Q: What does r2SCAN+rVV10 give for triclinic C<sub>12</sub>H<sub>30</sub>O<sub>24</sub>Sm<sub>2</sub> (P-1) (remark: 4f levels left out)?
A: The energy above hull (E<sub>hull</sub>) is 88 meV atom⁻¹ and the calculated density is 2.23 g cm⁻³.

Task: estimate the r2SCAN result for monoclinic AuBO<sub>2</sub> (Cc) (lattice fixed to that of AgBO<sub>2</sub>) (remark: doubtful).
Answer: relative permittivity ε<sub>r</sub> (electronic contribution, averaged over directions) 4.354 and isotropically averaged refractive index n(λ → ∞) 2.087

Q: What does r2SCAN give for rhombohedral LiPaNS (R-3m)?
A: The absolute value of the nuclear quadrupole coupling constant of nitrogen is 0.028 MHz, the highest N NQR frequency is 0.021 MHz, the S-site V<sub>zz</sub> is 0.88 ×10²¹ V/m², the EFG asymmetry parameter η at the S site is 0.00, the absolute value of the nuclear quadrupole coupling constant of sulfur is 1.47 MHz and the highest S NQR frequency is 0.736 MHz.

Task: estimate the r2SCAN+U result for monoclinic Ag<sub>2</sub>FeF<sub>6</sub> (C2/m) (remark: has imaginary modes).
Answer: softest phonon mode frequency (negative if unstable) -57 1/cm

Task: estimate the r2SCAN result for monoclinic Rh<sub>4</sub>SiB (C2/c).
Answer: absorption cross section per unit volume of a small sphere in water from 400 to 700 nm 19 μm²/μm³ and absorption cross section per unit volume of a small sphere in water from 700 to 1350 nm 4.2 μm²/μm³

Task: estimate the r2SCAN+rVV10 result for a cubic TaN(100)/GaSb(100) junction (remark: this method failed a lab check: work of separation).
Answer: work per unit area to separate the interface into two free surfaces 1.52 J m⁻²

Task: estimate the r2SCAN result for SrPt3P (Cmcm).
Answer: Sr-site V<sub>zz</sub> 1.86 ×10²¹ V/m², EFG asymmetry parameter η at the Sr site 0.72, absolute value of the nuclear quadrupole coupling constant of strontium 13.7 MHz, highest Sr NQR frequency 2.19 MHz, P-site V<sub>zz</sub> -2.86 ×10²¹ V/m² and EFG asymmetry parameter η at the P site 0.80

Q: What does r2SCAN give for cubic TaCoRuAl (F-43m)?
A: The total magnetic moment per atom is 0.0 Bohr magnetons per atom.

Q: What does r2SCAN give for orthorhombic ZrTi<sub>2</sub>N (Cmmm) (lattice fixed to that of ZrTi<sub>2</sub>O)?
A: The average nearest-neighbour interatomic distance is 2.109 Å and the mean bond length between the N site and its 6 nearest neighbours is 2.134 Å.

Task: estimate the r2SCAN result for tetragonal ordered In<sub>2.5</sub>Ga<sub>0.5</sub>S<sub>4</sub> (I-4) (T = 300 K).
Answer: frequency ω at which the normalized cumulative κ<sub>L</sub> reaches 50% 37 1/cm and frequency ω at which the normalized cumulative κ<sub>L</sub> reaches 90% 134 1/cm

Task: estimate the r2SCAN result for Ca6AgAu2 (Immm).
Answer: first-neighbor distance r(Ca–Au) 2.95 Å, first-neighbor distance r(Ag–Au) 3.13 Å and first-neighbor distance r(Ca–Ag) 3.29 Å

Q: What does r2SCAN give for monoclinic Eu<sub>5</sub>Pd<sub>2</sub> (C2/c)?
A: The 5d-projected local density of states at the Fermi level per eV per europium atom is 0.62, the 4f-projected local density of states at the Fermi level per eV per europium atom is 0.30 and the 4d-projected local density of states at the Fermi level per eV per palladium atom is 0.11.

Task: estimate the r2SCAN result for Mg8Rh2Ag (C2/m).
Answer: density of states at the Fermi energy 0.32 per eV per atom

Q: What does r2SCAN give for tetragonal BaSr<sub>2</sub>In<sub>2</sub> (P4/mbm)?
A: The shortest In–In distance is 3.05 Å, the first-neighbor distance r(Sr–In) is 3.59 Å and the first-neighbor distance r(Ba–In) is 3.70 Å.

Task: estimate the r2SCAN result for triclinic Ag<sub>10</sub>Ge<sub>4</sub>O<sub>13</sub> (P-1).
Answer: calculated smallest direct band-gap energy E<sub>g</sub>,dir 0.32 eV

Task: estimate the HSE06 result for trigonal PbCdUO<sub>6</sub> (P312).
Answer: calculated E<sub>gap</sub> 2.8 eV

Q: What does HSE06+SOC give for electrons in Zn2NI (Pnma)?
A: The S at carrier concentration 1e+18 cm⁻³ and T = 300 K is -289 uV/K, the S at carrier concentration 1e+19 cm⁻³ and T = 300 K is -118 uV/K and the S at carrier concentration 1e+20 cm⁻³ and T = 300 K is -31 uV/K.

Task: estimate the r2SCAN result for La3Ni3Al2 (Pnma).
Answer: electron occupation of the 3p subshell per aluminum atom 2.2 and centre of gravity of the occupied Al 3p states with respect to the Fermi energy -2.19 eV

Task: estimate the r2SCAN+rVV10 with HSE06 band edges result for cubic ZnS(111)A on trigonal La<sub>2</sub>O<sub>3</sub>(0001).
Answer: VBO (ZnS − La<sub>2</sub>O<sub>3</sub>) 1.41 eV and CBO (ZnS − La<sub>2</sub>O<sub>3</sub>) -0.465 eV

Q: What does r2SCAN+rVV10 give for monoclinic KAg<sub>2</sub>AsSe<sub>3</sub>S (Cm)?
A: The b-axis hole effective mass is 0.55 m_e, the hole effective mass at 14° from the normal to the ab plane is 0.57 m_e and the m<sub>h</sub>* (14° from a) is 0.85 m_e.

Q: What does r2SCAN give for HfZrNb2Ge2 (I4mm)?
A: The ε<sub>2</sub>^inter(0.5 eV) is 37, the ε<sub>2</sub>^inter(0.75 eV) is 36, the ε<sub>2</sub>^inter(1 eV) is 35, the ε<sub>2</sub>^inter(1.25 eV) is 28, the ε<sub>2</sub>^inter(1.5 eV) is 26 and the ε<sub>2</sub>^inter(2 eV) is 25.

Q: What does r2SCAN give for tetragonal NaYF<sub>4</sub> (P4/mmm)?
A: The effective hole mass parallel to the ab plane is 1.9 m_e and the m*<sub>h</sub>,∥c is 20 m_e.

Q: What does r2SCAN give for K3In3RuO8 (R-3m)?
A: The net magnetization is 0.10 T.

Q: What does r2SCAN+rVV10 give for triclinic C<sub>4</sub>H<sub>7</sub>Al<sub>3</sub>FN<sub>2</sub>O<sub>12</sub>P<sub>3</sub> (P-1)?
A: The first-neighbor distance r(N–H) is 1.04 Å, the first-neighbor distance r(C–H) is 1.08 Å, the first-neighbor distance r(C–N) is 1.33 Å, the first-neighbor distance r(P–O) is 1.50 Å, the first-neighbor distance r(Al–O) is 1.72 Å and the first-neighbor distance r(Al–F) is 1.86 Å.